Compound & Space group & Functional & DMFT mass renormalization & Linear specific-heat coefficient γ (DMFT, per f.u.) [mJ/(mol K²)] & Maximum DMFT instantaneous local moment √⟨m_z²⟩ [μB] & Maximum persistent local magnetic moment along one axis in the paramagnetic state (DMFT) [μB] & DMFT-calculated electronic gap of the paramagnet [eV] \\
\hline
cubic perovskite SrCrO3 & Pm-3m & PBEsol+DMFT at 600 K, paramagnetic & 3.14 & 25.2 & 2.26 & 1.66 & 0.0 \\
Rh₆MgCu₇O₁₄ & P1̄ & PBEsol+DMFT at 600 K, paramagnetic & 1.01 & 45.6 & 1.02 & 0.05 & 0.0 \\